At the GGA-PBEsol level, Mo2SiGe in Cmmm shows a wavenumber of the lowest-lying optical phonon at the Brillouin zone centre (negative if imaginary) of -146.4 cm^-1.